Crystal  Space group  Case  Functional  Average isomer shift relative to NpAl2 [mm/s]
K3CaNp2O9  P3m1  237Np Mössbauer spectrum  r²SCAN  -70